According to HSE12, Hg$_2$PoTe (P4/mmm) has a unit cell volume (Z = 1) of 116.4 Å³.
At the PBE+U level, Er$_2$EuS$_4$ (Pnma) shows a unit cell volume (Z = 4) of 674.0 Å³ and a volume per atom of 24.07 Å³.
According to r2SCAN meta-GGA, MoTaSi (P$\bar{6}$2m) has a unit cell volume (Z = 3) of 137.5 Å³.
According to DFT (PBEsol), NbTiGe$_2$Si$_2$ (C2) has a unit cell volume of 178.8 Å³ and a number of atoms in the cell of 12.
At the MACE-MPA-0 (machine-learned potential) level, Cd$_3$O$_2$S (P$\bar{3}$m1) shows a unit cell volume (Z = 1) of 94.92 Å³ and a volume per atom of 15.82 Å³.
According to r2SCAN meta-GGA, Nb7S8 (P3m1) has a unit cell volume of 253.8 Å³, a number of formula units Z of 1 and a volume per atom of 16.92 Å³.
According to HSE06 hybrid DFT, TeSeO$_4$ (C2) has a unit cell volume (12 atoms) of 182.0 Å³ and a volume per atom of 15.17 Å³.
According to r²SCAN+D3(BJ), Sn$_3$ZrSe$_8$ (R$\bar{3}$m) has a unit cell volume (hexagonal axes, Z = 3) of 958.3 Å³.
At the r²SCAN+U level, VLaNaO$_4$ (P2$_1$/c) shows a unit cell volume (28 atoms) of 395.9 Å³.
According to r²SCAN+D3(BJ)-ATM, NbRb$_2$SeBr$_5$ (I4mm) has a unit cell volume (18 atoms) of 579.2 Å³.
At the r2SCAN meta-GGA level, Be$_2$PtB$_2$ (Aea2) shows a unit cell volume of 178.2 Å³, a number of formula units Z of 4 and a volume per atom of 8.910 Å³.
At the WC level, IrSiP (Pmn2$_1$) shows a unit cell volume (Z = 2) of 90.46 Å³ and a volume per atom of 15.08 Å³.
At the HSE06 hybrid DFT level, AlB$_3$P$_2$As$_2$ (P3m1) shows a unit cell volume (Z = 1) of 116.3 Å³.
At the r2SCAN meta-GGA level, ordered LiBaSr$_{0.5}$Ca$_{0.5}$SiN$_3$ (C2/c) shows a unit cell volume of 1643 Å³, a number of atoms in the cell of 112 and a volume per atom of 14.67 Å³.
At the r2SCAN meta-GGA level, Ba$_5$Sb$_3$As (P6$_3$/mcm) shows a unit cell volume of 729.0 Å³ and a number of atoms in the cell of 18.
According to PET-MAD-S 1.6 (machine-learned potential), SnNaSb (P6$_3$mc) has a unit cell volume of 187.6 Å³ and a number of formula units Z of 2.